compound  symmetry  theory  result
NbPt6Ga  P4/mmm  DFT (r2SCAN)  distance to the convex hull 4 meV/atom; E_coh per atom 6.03 eV atom⁻¹; density of states at the Fermi energy 0.22 per eV per atom; unenhanced Sommerfeld coefficient γ 4.08 mJ/(mol K²); theoretical density 18.04 g/cm³; formation enthalpy with spin-orbit coupling -0.581 eV atom⁻¹
F₈MoSn₂  P1̄, no. 2  r²SCAN+U+rVV10  isochoric molar heat capacity at 50 K 72 J/(mol K); isochoric molar heat capacity at 100 K 140 J/(mol K); isochoric molar heat capacity at 200 K 209 J/(mol K); isochoric molar heat capacity at 298 K 239 J/(mol K); isochoric molar heat capacity at 600 K 264 J/(mol K); isochoric molar heat capacity at 1000 K 271 J/(mol K)